First-principles data

formula; space group; theory; band gap by QSGW with the vertex [eV]; least direct gap by QSGW with the vertex [eV]
PbNO3F; Amm2, No. 38; QSGW with the vertex; 6.22; 6.48